At the r²SCAN level, Pd2HgPb [Fm-3m] shows a volume of the conventional unit cell (Z = 4) of 301.0 Å³.
At the HSE level, Ni10SnGe [C2/m] (remark: doubtful: it relaxed to a cell whose proportions differ from the given one's by over 8%) shows a unit cell volume of 286.7 Å³ and a number of formula units Z of 2.
At the HSE level, Mn2FePt9 [P-3m1] shows a cell volume (12 atoms) of 179.0 Å³.
According to PET-OMat-S (machine-learned potential), InGaSTe [Pm] has a volume of the conventional unit cell of 246.3 Å³, a number of atoms in the cell of 8 and a volume per atom of 30.78 Å³.
According to BEEF-vdW, PtAl4 [R-3m] has a volume of the unit cell (hexagonal axes, 15 atoms) of 241.4 Å³.
According to DFT-LDA, KInS2 [R3m] has a unit cell volume (hexagonal axes, Z = 3) of 271.4 Å³.
According to PET-MAD-S 1.6 (machine-learned potential), Ti5AgAl4 [P4/mmm] has a volume of the conventional unit cell of 162.1 Å³ and a number of formula units Z of 1.
At the PET-OMAD-S (machine-learned potential) level, Y3ZrB8 [P6/mmm] shows a volume of the conventional unit cell (Z = 1) of 136.0 Å³.